Within r2SCAN+rVV10 with HSE06 band edges, a Cl atom occupying an O lattice site in beta-TeO2 (#61) (8c (0.21, 0.08, 0.67)) is found to have a zero-phonon line (ZPL) for hole capture at q = -1 of 2.52 eV, a Franck–Condon shift for hole capture at charge -1 of 0.74 eV, a mean energy of the phonons coupled to hole capture by a centre of charge -1 of 52 meV, a lower limit of the Huang-Rhys parameter for hole capture at q = -1 of 14.2, a classical barrier ΔEb for non-radiative hole capture in the -1 charge state of 1.07 eV and a free-to-bound emission peak (radiative hole capture, initial q = -1) of 1.78 eV.